Calculated properties

We ran DFT (r2SCAN) on YPdP in P63/mmc, hexagonal and found that its N_4d(E_F) of Y in states/(eV·Y atom) is 0.46, its N_4d(E_F) of Pd in states/(eV·Pd atom) is 0.074 and its N_3p(E_F) of P in states/(eV·P atom) is 0.097.
When Hf3Ni4Ge4 in Immm, orthorhombic is calculated with DFT (r2SCAN), the N_5d(E_F) of Hf in states/(eV·Hf atom) is 0.30, the N_3d(E_F) of Ni in states/(eV·Ni atom) is 0.41, the N_4s(E_F) of Ge in states/(eV·Ge atom) is 0.014 and the N_4p(E_F) of Ge in states/(eV·Ge atom) is 0.15.
We ran DFT (r2SCAN) on Au8Zn3Ga2 in Cmmm, orthorhombic and found that its N_5d(E_F) of Au in states/(eV·Au atom) is 0.078, its N_3d(E_F) of Zn in states/(eV·Zn atom) is 0.006, its N_4s(E_F) of Ga in states/(eV·Ga atom) is 0.098 and its N_4p(E_F) of Ga in states/(eV·Ga atom) is 0.41.
When Rh4PdPt4 in I4/mmm, tetragonal is calculated with DFT (r2SCAN), the N_4d(E_F) of Rh in states/(eV·Rh atom) is 1.60, the N_4d(E_F) of Pd in states/(eV·Pd atom) is 0.86 and the N_5d(E_F) of Pt in states/(eV·Pt atom) is 1.05.
We ran DFT (r2SCAN) on Sr2CaAl9 in R-3m, rhombohedral and found that its N_4d(E_F) of Sr in states/(eV·Sr atom) is 0.36, its N_3d(E_F) of Ca in states/(eV·Ca atom) is 0.35 and its N_3p(E_F) of Al in states/(eV·Al atom) is 0.30.
We ran DFT (r2SCAN) on Ta2MnRu in P4/mmm, tetragonal and found that its N_5d(E_F) of Ta in states/(eV·Ta atom) is 0.62, its N_3d(E_F) of Mn in states/(eV·Mn atom) is 0.35 and its N_4d(E_F) of Ru in states/(eV·Ru atom) is 0.88.
We ran DFT (r2SCAN) on CaY5 in P-62m, hexagonal and found that its N_3d(E_F) of Ca in states/(eV·Ca atom) is 0.24 and its N_4d(E_F) of Y in states/(eV·Y atom) is 0.64.
When ScAuGaAl in Pmmm, orthorhombic is calculated with DFT (r2SCAN), the N_3d(E_F) of Sc in states/(eV·Sc atom) is 0.67, the N_5d(E_F) of Au in states/(eV·Au atom) is 0.12, the N_4s(E_F) of Ga in states/(eV·Ga atom) is 0.026, the N_4p(E_F) of Ga in states/(eV·Ga atom) is 0.22 and the N_3p(E_F) of Al in states/(eV·Al atom) is 0.23.
When HfNb2B6 in P6/mmm is calculated with DFT (r2SCAN), the N_5d(E_F) of Hf in states/(eV·Hf atom) is 0.28, the N_4d(E_F) of Nb in states/(eV·Nb atom) is 0.68 and the N_2p(E_F) of B in states/(eV·B atom) is 0.085.
We ran DFT (r2SCAN) on TaIr2 in Cmmm, orthorhombic and found that its N_5d(E_F) of Ta in states/(eV·Ta atom) is 0.46 and its N_5d(E_F) of Ir in states/(eV·Ir atom) is 0.34.
When Sc2PtGa3 in Fmmm, orthorhombic is calculated with DFT (r2SCAN), the N_3d(E_F) of Sc in states/(eV·Sc atom) is 0.76, the N_5d(E_F) of Pt in states/(eV·Pt atom) is 0.23, the N_4s(E_F) of Ga in states/(eV·Ga atom) is 0.011 and the N_4p(E_F) of Ga in states/(eV·Ga atom) is 0.25.
We ran DFT (r2SCAN) on VMnB3 in Cmcm, orthorhombic and found that its N_3d(E_F) of V in states/(eV·V atom) is 0.85, its N_3d(E_F) of Mn in states/(eV·Mn atom) is 0.60 and its N_2p(E_F) of B in states/(eV·B atom) is 0.055.
We ran DFT (r2SCAN) on LaPd9Au3 in C2/m, monoclinic and found that its N_5d(E_F) of La in states/(eV·La atom) is 0.27, its N_4f(E_F) of La in states/(eV·La atom) is 0.015, its N_4d(E_F) of Pd in states/(eV·Pd atom) is 0.91 and its N_5d(E_F) of Au in states/(eV·Au atom) is 0.32.
When Mg2CuAu9 in P4/mmm, tetragonal is calculated with DFT (r2SCAN), the N_3d(E_F) of Cu in states/(eV·Cu atom) is 0.065 and the N_5d(E_F) of Au in states/(eV·Au atom) is 0.095.
When ScPdZn in I4mm, tetragonal is calculated with DFT (r2SCAN), the N_3d(E_F) of Sc in states/(eV·Sc atom) is 0.47, the N_4d(E_F) of Pd in states/(eV·Pd atom) is 0.12 and the N_3d(E_F) of Zn in states/(eV·Zn atom) is 0.003.
We ran DFT (r2SCAN) on BaSrMg6 in Amm2, orthorhombic and found that its N_5d(E_F) of Ba in states/(eV·Ba atom) is 1.54 and its N_4d(E_F) of Sr in states/(eV·Sr atom) is 1.16.
We ran DFT (r2SCAN) on Sc4Mg3Ni in P4/mmm and found that its N_3d(E_F) of Sc in states/(eV·Sc atom) is 1.07 and its N_3d(E_F) of Ni in states/(eV·Ni atom) is 0.61.
When Sr2PtCuIn4 in Amm2 is calculated with DFT (r2SCAN), the N_4d(E_F) of Sr in states/(eV·Sr atom) is 0.36, the N_5d(E_F) of Pt in states/(eV·Pt atom) is 0.19, the N_3d(E_F) of Cu in states/(eV·Cu atom) is 0.077, the N_5s(E_F) of In in states/(eV·In atom) is 0.067 and the N_5p(E_F) of In in states/(eV·In atom) is 0.41.
When Co3Rh2Pt2 in C2/m, monoclinic is calculated with DFT (r2SCAN), the N_3d(E_F) of Co in states/(eV·Co atom) is 1.01, the N_4d(E_F) of Rh in states/(eV·Rh atom) is 1.05 and the N_5d(E_F) of Pt in states/(eV·Pt atom) is 0.48.
When La2Ni3IrSn4 in P-4m2, tetragonal is calculated with DFT (r2SCAN), the N_5d(E_F) of La in states/(eV·La atom) is 0.72, the N_4f(E_F) of La in states/(eV·La atom) is 0.083, the N_3d(E_F) of Ni in states/(eV·Ni atom) is 0.42, the N_5d(E_F) of Ir in states/(eV·Ir atom) is 0.63, the N_5s(E_F) of Sn in states/(eV·Sn atom) is 0.028 and the N_5p(E_F) of Sn in states/(eV·Sn atom) is 0.33.
When EuZn5 in P6/mmm is calculated with DFT (r2SCAN), the N_5d(E_F) of Eu in states/(eV·Eu atom) is 0.61, the N_4f(E_F) of Eu in states/(eV·Eu atom) is 0.89 and the N_3d(E_F) of Zn in states/(eV·Zn atom) is 0.006.
When La6In5Ge in Cmmm, orthorhombic is calculated with DFT (r2SCAN), the N_5d(E_F) of La in states/(eV·La atom) is 0.83, the N_4f(E_F) of La in states/(eV·La atom) is 0.11, the N_5s(E_F) of In in states/(eV·In atom) is 0.048, the N_5p(E_F) of In in states/(eV·In atom) is 0.40, the N_4s(E_F) of Ge in states/(eV·Ge atom) is 0.045 and the N_4p(E_F) of Ge in states/(eV·Ge atom) is 0.39.
When BaNi4As2 in R-3m, rhombohedral is calculated with DFT (r2SCAN), the N_5d(E_F) of Ba in states/(eV·Ba atom) is 0.26, the N_3d(E_F) of Ni in states/(eV·Ni atom) is 0.68, the N_4s(E_F) of As in states/(eV·As atom) is 0.021 and the N_4p(E_F) of As in states/(eV·As atom) is 0.30.
When Cu2PtGa in P21/m is calculated with DFT (r2SCAN), the N_3d(E_F) of Cu in states/(eV·Cu atom) is 0.093, the N_5d(E_F) of Pt in states/(eV·Pt atom) is 0.22, the N_4s(E_F) of Ga in states/(eV·Ga atom) is 0.054 and the N_4p(E_F) of Ga in states/(eV·Ga atom) is 0.32.